{"formula": "CrRb2Cl4F2", "sg": "Fmmm, no. 69", "xc": "r2SCAN+U+rVV10", "hole mass parallel to the c-axis [m_e]": 1.0, "effective mass of holes in the b direction [m_e]": 1.1, "hole effective mass along [100] [m_e]": 44}
{"formula": "Ta3ZrLaO11", "sg": "C2, no. 5", "xc": "r2SCAN", "hole effective mass along [100] [m_e]": 0.98, "effective mass of holes in the b direction [m_e]": 1.8, "out-of-plane hole effective mass (⊥ ab) [m_e]": 22}